First-principles data

1. (100)-oriented BaAu₃Ge surface (#129), outermost layer a half layer of Au, subsurface BaAuGe: r2SCAN meta-GGA displacement of surface gold atoms away from the middle of the slab -0.41 Å